{"compound": "BiThNTe2", "space_group": "#129", "method": "r2SCAN+rVV10", "energy separation between the two highest valence bands [eV]": 0.00}
{"compound": "(151) Sc2Ni2Sn surface", "space_group": "#65", "system": "spin-restricted", "method": "r2SCAN", "surface energy σ [J/m²]": 1.5}
{"compound": "C14H11CdClN4S", "space_group": "#2", "method": "r2SCAN+rVV10 shifted to the HSE06 gap", "long-wavelength index of refraction": 1.93, "electronic contribution to the dielectric constant": 3.73, "n at 589 nm": 2.07, "static electronic birefringence": 0.593, "refractive-index anisotropy at 589 nm": 0.809, "photon energy at which the direct absorption coefficient reaches 1 μm⁻¹ [eV]": 3.02}
{"compound": "Hf2Co7", "space_group": "#69", "method": "r2SCAN", "worst-axis resistivity scaling figure of merit ρ0 × λ [×10⁻¹⁶ Ω m²]": 20.0, "spin polarization of the current [%]": 37}
{"compound": "Nb2Mn3Pt", "space_group": "R-3m", "method": "r2SCAN", "total DOS at the Fermi energy calculated with SOC [per eV per atom]": 0.92, "E_coh with spin-orbit coupling [eV per atom]": 4.87}
{"compound": "NbAs", "space_group": "P-6m2", "system": "(10-10) surface, ending in As over Nb", "method": "r2SCAN", "work function Φ [eV]": 5.4}
{"compound": "ordered Mg0.75Zn0.25Te", "space_group": "#121", "system": "temperature: 300", "method": "r2SCAN+rVV10", "maximum directional lattice thermal conductivity at 300 K from the Boltzmann transport equation with r2SCAN [W/(m K)]": 11.16, "isotopically pure average lattice thermal conductivity at 300 K (r2SCAN, BTE) [W/(m K)]": 11.46, "four-phonon scattering fraction for heat-carrying modes at 300 K from the Boltzmann transport equation with r2SCAN [%]": 18.0, "mean free path above which phonons carry half of the heat at 300 K (Boltzmann transport, r²SCAN) [nm]": 225.5, "aa component of the lattice thermal conductivity tensor at 300 K (BTE with r2SCAN force constants) [W/(m K)]": 11.16, "κL along b at 300 K (r2SCAN, phonon BTE) [W/(m K)]": 11.16}
{"compound": "(001) LiPrO2 surface", "space_group": "#14", "system": "terminated by O over LiPrO, from the bulk band edges", "method": "r2SCAN", "remark": "4f levels left out", "CBM depth below vacuum [eV]": 1.4}
{"compound": "amorphous Hf59Ta41 oxide", "method": "r2SCAN+rVV10", "remark": "a learned potential made the glass; this method failed its lab check; its conductivities tend to be low", "thermal conductivity at 100 K from Allen-Feldman theory [W/(m K)]": 0.376, "thermal conductivity at 150 K from Allen-Feldman theory [W/(m K)]": 0.514, "thermal conductivity at 200 K from Allen-Feldman theory [W/(m K)]": 0.621, "thermal conductivity at 250 K from Allen-Feldman theory [W/(m K)]": 0.702, "thermal conductivity at 400 K from Allen-Feldman theory [W/(m K)]": 0.839, "thermal conductivity at 500 K from Allen-Feldman theory [W/(m K)]": 0.883}
{"compound": "(201) cubic Y2O3 surface", "system": "terminated by O over Y, YO2, 2 O and O", "method": "r2SCAN", "outward displacement of the outermost O atoms relative to the slab centre [Å]": -0.09}
{"compound": "TiBrI2", "space_group": "Ama2", "system": "+2% uniaxial strain along [010]", "method": "rVV10", "remark": "doubtful", "elastic strain energy [meV/atom]": 0.975, "uniaxial stress (tension positive) [GPa]": 0.443}
{"compound": "Zn2CrN3", "space_group": "#36", "method": "r2SCAN", "shear modulus μ [GPa]": 67, "Young's modulus of elasticity [GPa]": 178}
{"compound": "YbRu2P2", "space_group": "#139", "method": "LDA", "remark": "doubtful: it includes the strain energy of another functional's geometry", "heat of formation [eV per atom]": -1.1}
{"compound": "Rb2LiNbSe4", "space_group": "#70", "method": "r2SCAN+rVV10", "net magnetization [μB per atom]": 0.0}
{"compound": "CaScHfN3", "space_group": "P3112", "method": "HSE06", "calculated minimum direct energy gap [eV]": 2.19, "calculated E_gap with SO coupling [eV]": 1.37}
{"compound": "Ga2Te3", "space_group": "I41md", "method": "r2SCAN + spin-orbit coupling", "remark": "The undoped crystal's own electrons and holes change the coefficient by 10 μV/K or more up to 10¹⁸ per cm³ at 900 K, and the second set's often at heavier doping and lower temperature too. Those values hang on the gap, and on giving electrons and holes the same relaxation time. r2SCAN usually makes a gap too narrow. HSE06 gives these bands a gap of 1.41 eV", "S_undoped(600 K) with DOS scattering [uV/K]": 447, "S_undoped(900 K) with DOS scattering [uV/K]": 285}
{"compound": "IO2F", "space_group": "#29", "method": "r2SCAN+D4", "mean atomic volume [Å3/atom]": 16}
{"compound": "Ra2HgF8", "space_group": "Immm", "method": "r2SCAN", "Hg 5d orbital occupancy per atom": 9.3, "band center ε_5d − EF of occupied Hg states [eV]": -6.04, "F 2p orbital occupancy per atom": 5.7, "band center ε_2p − EF of occupied F states [eV]": -2.09}
{"compound": "Mn(HSO4)2", "space_group": "P21/c", "method": "r2SCAN+U shifted to the HSE06 gap", "long-wavelength index of refraction": 1.57, "electronic contribution to the dielectric constant": 2.45, "n at 589 nm": 1.58, "static electronic birefringence": 0.035, "refractive-index anisotropy at 589 nm": 0.036, "νd": 75}
{"compound": "(O2)Mn2F9", "space_group": "#15", "method": "r2SCAN+U+rVV10", "Mn 3d orbital occupancy per atom": 4.6, "occupied Mn 3d band center relative to the valence band maximum [eV]": -3.54, "O 2p orbital occupancy per atom": 3.3, "occupied O 2p band center relative to the valence band maximum [eV]": -6.75, "F 2p orbital occupancy per atom": 5.5, "occupied F 2p band center relative to the valence band maximum [eV]": -2.19}
{"compound": "Ag2GeTe3", "space_group": "#9", "system": "holes", "method": "r2SCAN + spin-orbit coupling", "remark": "The undoped crystal's own electrons and holes change the coefficient by 10 μV/K or more up to 10¹⁹ per cm³ at 300 K, up to 10¹⁹ at 600 K and up to 10²⁰ at 900 K, and the second set's often at heavier doping and lower temperature too. Those values, of which some even have their sign reversed, hang on the gap, and on giving electrons and holes the same relaxation time. r2SCAN usually makes a gap too narrow. HSE06 gives these bands a gap of 0.27 eV", "maximum S²σ/τ at 300 K for abs(S) ≥ 100 μV/K [×10¹⁰ W/(m K² s)]": 5.5}
{"compound": "PbSnTeO6", "space_group": "#163", "method": "r2SCAN", "Vzz at the O nucleus [×10²¹ V/m²]": 10.2, "oxygen electric field gradient (EFG) asymmetry parameter": 0.89, "absolute value of the nuclear quadrupole coupling constant of oxygen [MHz]": 6.29, "max. NQR freq. (O) [MHz]": 1.69}
{"compound": "TlMnFeCl5", "space_group": "#2", "method": "r2SCAN+U+rVV10", "calculated bandgap [eV]": 2.8}
{"compound": "Sr2HoRuO6", "space_group": "P21/c", "method": "r2SCAN", "⟨q_Bader⟩(Sr) [e]": 1.62, "⟨q_Bader⟩(Ho) [e]": 2.14, "⟨q_Bader⟩(Ru) [e]": 2.15, "⟨q_Bader⟩(O) [e]": -1.26}
{"compound": "Ba4CaMo3O12", "space_group": "#71", "method": "r2SCAN+U", "shear modulus μ [GPa]": 86.3, "Young's modulus of elasticity [GPa]": 216, "Poisson ratio": 0.25, "mass density [g/cm³]": 6.26, "bulk modulus [GPa]": 145, "universal anisotropy": 0.12}
{"compound": "C5H2F2N2O3", "space_group": "#14", "method": "HSE06", "calculated bandgap [eV]": 3.0}
{"compound": "Sr2SeS", "space_group": "R3m", "method": "r2SCAN+rVV10", "heat of formation [eV per atom]": -2.3}
{"compound": "Pt5GaBi", "space_group": "#123", "method": "r2SCAN", "worst-axis resistivity scaling figure of merit ρ0 × λ [×10⁻¹⁶ Ω m²]": 37.6}
{"compound": "Cd3BeSSe3", "space_group": "#156", "method": "HSE06", "calculated bandgap [eV]": 1.8}
{"compound": "YSc2InN4", "space_group": "#111", "method": "PBEsol", "heat of formation [eV per atom]": -1.2}
{"compound": "OsOCl2", "space_group": "#71", "method": "r2SCAN+rVV10 and HSE06", "max. polar LO freq. [1/cm]": 950}
{"compound": "ordered Nb2W2.5Mo0.5", "space_group": "#123", "method": "r2SCAN", "heat of formation [eV per atom]": 0.0}